{"compound": "magnesium cyanamide", "space_group": "R-3m, no. 166", "method": "LDA", "cell volume per atom [Å³ per atom]": 10.4}